First-principles data

When AuTiF6 in P-1 is calculated with r2SCAN+U+rVV10, the stiffness matrix element C24 is -5.4 GPa, the stiffness matrix element C25 is 11.9 GPa, the stiffness matrix element C26 is -0.2 GPa, the stiffness matrix element C34 is 10.4 GPa, the stiffness matrix element C35 is -9.3 GPa and the stiffness matrix element C36 is -3.3 GPa.

When Ti8NiAu3 in P4/mmm is calculated with r2SCAN, the stiffness matrix element C11 is 234 GPa, the stiffness matrix element C12 is 79.6 GPa, the stiffness matrix element C13 is 130 GPa, the stiffness matrix element C33 is 176 GPa, the stiffness matrix element C44 is 91.2 GPa and the stiffness matrix element C66 is 49.6 GPa.

When AgHg2AlS4 in I-42m, tetragonal is calculated with r2SCAN, the stiffness matrix element C11 is 79.7 GPa, the stiffness matrix element C12 is 57.6 GPa, the stiffness matrix element C13 is 56.8 GPa, the stiffness matrix element C33 is 72.7 GPa, the stiffness matrix element C44 is 22.6 GPa and the stiffness matrix element C66 is 25.9 GPa.

When Tm10S19 in P42/n, tetragonal is calculated with r2SCAN, the stiffness matrix element C11 is 172 GPa, the stiffness matrix element C12 is 53.6 GPa, the stiffness matrix element C13 is 53.4 GPa, the stiffness matrix element C33 is 189 GPa, the stiffness matrix element C44 is 46.4 GPa and the stiffness matrix element C66 is 58.4 GPa.

We ran r2SCAN on Sm2ReC2 in Pnma and found that its stiffness matrix element C11 is 225 GPa, its stiffness matrix element C12 is 59.7 GPa, its stiffness matrix element C13 is 78.9 GPa, its stiffness matrix element C22 is 273 GPa, its stiffness matrix element C23 is 66.3 GPa and its stiffness matrix element C33 is 192 GPa.

We ran r2SCAN+rVV10 on HF in Cmcm, orthorhombic and found that its stiffness matrix element C11 is 42.9 GPa, its stiffness matrix element C12 is 15.1 GPa, its stiffness matrix element C13 is 5.3 GPa, its stiffness matrix element C22 is 67.6 GPa, its stiffness matrix element C23 is 5.3 GPa and its stiffness matrix element C33 is 23.9 GPa.

When C9H8ClCoN3O3 in Cc, monoclinic is calculated with r2SCAN+rVV10, the stiffness matrix element C44 is 3.8 GPa, the stiffness matrix element C55 is 10.8 GPa, the stiffness matrix element C66 is 34.1 GPa, the stiffness matrix element C15 is 13.6 GPa, the stiffness matrix element C25 is 16.5 GPa and the stiffness matrix element C35 is 6.4 GPa.

When YMg2Au8 in C2/m, monoclinic is calculated with r2SCAN, the stiffness matrix element C11 is 158 GPa, the stiffness matrix element C12 is 96.7 GPa, the stiffness matrix element C13 is 88.1 GPa, the stiffness matrix element C22 is 139 GPa, the stiffness matrix element C23 is 101 GPa and the stiffness matrix element C33 is 155 GPa.

When Cs3Sn2(SO4)2Cl3 in C2/m is calculated with r2SCAN, the stiffness matrix element C44 is 7.8 GPa, the stiffness matrix element C55 is 8.4 GPa, the stiffness matrix element C66 is 8.0 GPa, the stiffness matrix element C15 is -2.8 GPa, the stiffness matrix element C25 is 1.2 GPa and the stiffness matrix element C35 is -1.3 GPa.

When ScMg4In5 in P4/mmm, tetragonal is calculated with r2SCAN, the stiffness matrix element C11 is 80.0 GPa, the stiffness matrix element C12 is 34.1 GPa, the stiffness matrix element C13 is 41.3 GPa, the stiffness matrix element C33 is 73.7 GPa, the stiffness matrix element C44 is 16.6 GPa and the stiffness matrix element C66 is 29.4 GPa.

When AgRhF4 in P21/c, monoclinic is calculated with r2SCAN, the stiffness matrix element C46 is -9.1 GPa.

When MgV4Rh5 in P4/mmm is calculated with r2SCAN, the stiffness matrix element C11 is 385 GPa, the stiffness matrix element C12 is 63.8 GPa, the stiffness matrix element C13 is 150 GPa, the stiffness matrix element C33 is 274 GPa, the stiffness matrix element C44 is 100 GPa and the stiffness matrix element C66 is 54.4 GPa.

We ran r2SCAN on laurionite-type Ba(OH)Cl and found that its stiffness matrix element C11 is 77.8 GPa, its stiffness matrix element C12 is 28.5 GPa, its stiffness matrix element C13 is 27.0 GPa, its stiffness matrix element C22 is 66.1 GPa, its stiffness matrix element C23 is 49.1 GPa and its stiffness matrix element C33 is 44.6 GPa.

We ran r2SCAN on Sr2Al(CO3)F5 in P21/c, monoclinic and found that its stiffness matrix element C44 is 17.8 GPa, its stiffness matrix element C55 is 34.6 GPa, its stiffness matrix element C66 is 43.0 GPa, its stiffness matrix element C15 is -2.8 GPa, its stiffness matrix element C25 is 6.2 GPa and its stiffness matrix element C35 is 9.8 GPa.

When NaNbO3 in R3c is calculated with r2SCAN, the stiffness matrix element C11 is 219 GPa, the stiffness matrix element C12 is 78.7 GPa, the stiffness matrix element C13 is 68.8 GPa, the stiffness matrix element C33 is 199 GPa, the stiffness matrix element C44 is 41.0 GPa and the stiffness matrix element C14 is 21.7 GPa.

We ran r2SCAN on Mg4Rh2AlSi in P-6m2, hexagonal and found that its stiffness matrix element C11 is 190 GPa, its stiffness matrix element C12 is 95.4 GPa, its stiffness matrix element C13 is 51.6 GPa, its stiffness matrix element C33 is 108 GPa and its stiffness matrix element C44 is 61.6 GPa.

We ran r2SCAN on GeSiO4 in I-4 and found that its stiffness matrix element C16 is -1.0 GPa.

When Sc2Zr3Al3 in Pm, monoclinic is calculated with r2SCAN, the stiffness matrix element C44 is 56.9 GPa, the stiffness matrix element C55 is 35.3 GPa, the stiffness matrix element C66 is 40.8 GPa, the stiffness matrix element C15 is 0.1 GPa, the stiffness matrix element C25 is 22.1 GPa and the stiffness matrix element C35 is -22.8 GPa.

We ran r2SCAN on BaCu(TeO3)2 in C2/c and found that its stiffness matrix element C46 is -7.3 GPa.

We ran r2SCAN on V3GaN in Cmcm and found that its stiffness matrix element C44 is 60.1 GPa, its stiffness matrix element C55 is 115 GPa and its stiffness matrix element C66 is 155 GPa.

When V4CrIr in Cmmm, orthorhombic is calculated with r2SCAN, the stiffness matrix element C44 is 104 GPa, the stiffness matrix element C55 is 133 GPa and the stiffness matrix element C66 is 107 GPa.

When cubic KAlO2 is calculated with r2SCAN, the stiffness matrix element C11 is 120 GPa, the stiffness matrix element C12 is 89.2 GPa and the stiffness matrix element C44 is 76.8 GPa.

When C9H10O3 in P21 is calculated with r2SCAN+rVV10, the stiffness matrix element C11 is 25.9 GPa, the stiffness matrix element C12 is 10.5 GPa, the stiffness matrix element C13 is 9.9 GPa, the stiffness matrix element C22 is 15.0 GPa, the stiffness matrix element C23 is 7.4 GPa and the stiffness matrix element C33 is 21.9 GPa.

We ran r2SCAN+U on C16H12K2N4O22U in P-1, triclinic and found that its stiffness matrix element C44 is 14.5 GPa, its stiffness matrix element C55 is 10.0 GPa, its stiffness matrix element C66 is 8.7 GPa, its stiffness matrix element C14 is 1.5 GPa, its stiffness matrix element C15 is 0.7 GPa and its stiffness matrix element C16 is -0.7 GPa.

We ran r2SCAN+U on VB2O4 in C2/c and found that its stiffness matrix element C46 is 14.5 GPa.

When Zn2(HPO3)2·5H2O in P-1, triclinic is calculated with r2SCAN, the stiffness matrix element C45 is 2.6 GPa, the stiffness matrix element C46 is 0.1 GPa and the stiffness matrix element C56 is 0.4 GPa.

We ran r2SCAN+rVV10 on C6H13Cl2NO in P-1, triclinic and found that its stiffness matrix element C44 is 5.7 GPa, its stiffness matrix element C55 is 3.8 GPa, its stiffness matrix element C66 is 6.8 GPa, its stiffness matrix element C14 is -1.3 GPa, its stiffness matrix element C15 is -0.5 GPa and its stiffness matrix element C16 is -1.4 GPa.

When CuMnPdO4 in Imma is calculated with r2SCAN+U, the stiffness matrix element C11 is 256 GPa, the stiffness matrix element C12 is 112 GPa, the stiffness matrix element C13 is 123 GPa, the stiffness matrix element C22 is 254 GPa, the stiffness matrix element C23 is 136 GPa and the stiffness matrix element C33 is 227 GPa.

We ran r2SCAN on Ba3Ga2Sn4 in C2/m and found that its stiffness matrix element C44 is 42.9 GPa, its stiffness matrix element C55 is 26.8 GPa, its stiffness matrix element C66 is 19.8 GPa, its stiffness matrix element C15 is -14.6 GPa, its stiffness matrix element C25 is 4.9 GPa and its stiffness matrix element C35 is -2.5 GPa.

When C18H10BrFNNiS10 in P1, triclinic is calculated with r2SCAN+rVV10, the stiffness matrix element C44 is 11.2 GPa, the stiffness matrix element C55 is 7.8 GPa, the stiffness matrix element C66 is 8.7 GPa, the stiffness matrix element C14 is -0.7 GPa, the stiffness matrix element C15 is 0.8 GPa and the stiffness matrix element C16 is -1.2 GPa.

We ran r2SCAN+rVV10 on Sr4Sb3 in I-43d, cubic and found that its stiffness matrix element C11 is 73.4 GPa, its stiffness matrix element C12 is 17.8 GPa and its stiffness matrix element C44 is 14.5 GPa.

We ran r2SCAN on Ca(AsF6)F in P-1, triclinic and found that its stiffness matrix element C45 is -2.7 GPa, its stiffness matrix element C46 is 3.5 GPa and its stiffness matrix element C56 is -1.5 GPa.